Simulation summary

When Al$_3$As$_6$BGaIn (space group Cm) is calculated with GAM, the unit-cell volume is 559.2 Å³, the number of formula units Z is 2 and the volume per atom is 23.30 Å³.
When Au8S (space group Immm) is calculated with MACE-MPA-0 (machine-learned potential), the unit-cell volume is 354.6 Å³ and the number of atoms in the cell is 18.
We ran SevenNet-0 (machine-learned potential) on C$_2$CuGaSc (space group P$\bar{4}$m2) and found that its unit-cell volume is 66.87 Å³ and its number of atoms in the cell is 5.
When GeMo$_2$Nb$_4$Si$_3$ (space group Immm) is calculated with PET-OMat-S (machine-learned potential), the unit-cell volume is 631.9 Å³ and the number of formula units Z is 4.
We ran r2SCAN meta-GGA on LaScRhSi2 (space group I-4m2) and found that its unit-cell volume is 195.9 Å³ and its number of formula units Z is 2.
We ran r2SCAN meta-GGA on BaAuAl3 (space group I4mm) and found that its unit-cell volume (10 atoms) is 229.7 Å³.
We ran r2SCAN meta-GGA on Mo and found that its unit-cell volume is 31.29 Å³ and its number of atoms in the cell is 2.
When IrRu$_7$ (space group I4/mmm) is calculated with DFT (PBEsol), the unit-cell volume (16 atoms) is 215.2 Å³ and the volume per atom is 13.45 Å³.
We ran r2SCAN meta-GGA on Cl$_{12}$Cu$_3$KLi$_4$ (space group Im$\bar{3}$) and found that its unit-cell volume (Z = 2) is 809.2 Å³.
We ran SevenNet-l3i5 (machine-learned potential) on Mg2ZnO3 (space group P21/m) and found that its unit-cell volume is 117.9 Å³, its number of formula units Z is 2 and its volume per atom is 9.824 Å³.
When AsPdPt$_2$Te (space group P2$_1$/m) is calculated with DFT (PBEsol), the unit-cell volume (Z = 2) is 187.8 Å³ and the volume per atom is 18.78 Å³.
When AgHg$_2$I$_6$Rb (space group P1) is calculated with r2SCAN+rVV10, the unit-cell volume is 393.6 Å³ and the number of formula units Z is 1.